* AlSnSbO₆ in P3̄1c: r2SCAN average electron effective mass 0.28 mₑ